formula & space group & case & functional & remark & result & measured \\
\hline
BaCaS₂O₈ & P-3m1 & n-type carriers & HSE06 + spin-orbit coupling & - & highest power factor over relaxation time (300 K) 3.3 ×10¹⁰ W/(m K² s); highest power factor over relaxation time (600 K) 9.2 ×10¹⁰ W/(m K² s); highest power factor over relaxation time (900 K) 16 ×10¹⁰ W/(m K² s) & - \\
In₄As₂Se₃ & P-6m2 & - & r2SCAN+rVV10 & - & volume 28.4 Å³/atom & - \\
Cu₄Mo & I4/mmm & - & DFT-r2SCAN & - & nearest neighbours (Cu–Cu) 2.52 Å; nearest neighbours (Mo–Mo) 2.56 Å & - \\
marcasite-type ruthenium diantimonide & - & - & r2SCAN+rVV10 & - & net moment 0.00 μB/atom & - \\
Hf3Ti2In & Cmmm & - & DFT-r2SCAN & - & elastic constant (C44) 72.4 GPa; elastic constant (C55) 76.0 GPa; elastic constant (C66) 30.0 GPa & - \\
La8AsP3S4 & R-3m & - & r2SCAN+rVV10 & - & states at the Fermi level per eV per atom of its element (La 5d) 0.57; states at the Fermi level per eV per atom of its element (La 4f) 0.097; states at the Fermi level per eV per atom of its element (As 4s) 0.001; states at the Fermi level per eV per atom of its element (As 4p) 0.081; states at the Fermi level per eV per atom of its element (P 3p) 0.070; states at the Fermi level per eV per atom of its element (S 3p) 0.055 & - \\
Tb₃WO₉B & P6₃ & W-site vacancy (VW) & r2SCAN with HSE06 band edges & further charges may be stable; 4f levels left out & transition level below conduction band (+4/+3) 4.32 eV; transition level above valence band (+3/0) 1.70 eV; transition level below conduction band (+3/0) 3.16 eV; transition level above valence band (0/-1) 1.86 eV; transition level below conduction band (0/-1) 3.00 eV & - \\
Mn₂AcO₆ & P-31m & - & r2SCAN+U & - & net moment 0.56 μB/atom & - \\
La2Mn6Rh7SbO24 & P-1 & - & DFT-HSE06 & - & density 7.09 g/cm³; energy above competing phases 65 meV/atom & - \\
ZnNi₃Co & P2₁/m & - & DFT-r2SCAN & - & site moments (Co) 1.97 μB; site moments (Zn) -0.03 μB & - \\
Hf₂LiNa₃Te₆ & C2/m & - & r2SCAN+rVV10 & - & electrons per atom (filled shells, Hf 5d) 2.7; electrons per atom (filled shells, Te 5s) 1.8; band centre from the valence band top (filled shells, Te 5s) -10.70 eV; electrons per atom (filled shells, Te 5p) 4.8; band centre from the valence band top (filled shells, Te 5p) -2.25 eV & - \\
SrGeSe₂ & C2/c & - & r2SCAN+rVV10 & - & hole mass (along b) 0.61 m_e; hole mass (at 6° from a) 0.75 m_e; hole mass (at 6° from the normal to the ab plane) 3.2 m_e & - \\
GdRhO3 & Pnma & - & DFT-r2SCAN & - & largest spin moment within a sphere 6.84 μB; best other order less best altermagnet -0.3 meV per magnetic atom & - \\
Ga₃La₂Mg & P4/mmm & - & PET-OMat-S (machine-learned potential) & - & shear modulus (Hill average) 25.63 GPa; Young's modulus (Hill average) 65.67 GPa; elastic constant C11 63.11 GPa; elastic constant C12 39.92 GPa; elastic constant C13 39.79 GPa; elastic constant C33 90.81 GPa & - \\
HfZrNi4 & F-43m & - & DFT-r2SCAN & - & bulk modulus 188 GPa & - \\
PdCoHf₄P₂ & Pm & - & DFT-r2SCAN & - & largest spin moment within a sphere 0.64 μB & - \\
Al₂PdIrTi₂ & P-6m2 & - & DFT-r2SCAN & - & volume 15.0 Å³/atom & - \\
NbRuO₄(100) surface & I4₁md & top layer O, then O and Ru₂Nb₂O₄ & DFT-r2SCAN & - & surface energy 1.08 J/m2 & - \\
Mn3Am2Sb4S12 & C2/m & - & DFT-r2SCAN & - & energy of formation -0.93 eV/atom & - \\
TcNa₂Cl₂F₄ & C2/m & - & DFT-r2SCAN & - & energy above hull 47 meV/atom; cohesive energy 3.94 eV/atom; density 3.04 g/cm³ & - \\
rhombohedral germanium(II) telluride & - & +1% equibiaxial strain in (0001), other strain components zero & DD-r2SCANH & - & theoretical band gap 0.76 eV & unstrained GeTe (R3m): optical gap = 0.5 eV \\
Sc₀.₈Zr₀.₂O₁.₆/4H-SiC interface & - & - & r2SCAN with hybrid band edges & a learned potential made the glass & hole barrier 2.183 eV & - \\
Ba2SeS & I41/amd & - & r2SCAN+rVV10 and r2SCAN & - & strongest infrared line 128 cm-1; strongest infrared line's intensity 427 km/mol; total infrared intensity 1125 km/mol; highest polar longitudinal frequency 239 cm-1 & - \\
RuV₂N & R3m & - & DFT-r2SCAN & - & reflectance (450 nm) 69 %; reflectance (550 nm) 67 %; reflectance (633 nm) 70 %; reflectance (650 nm) 70 % & - \\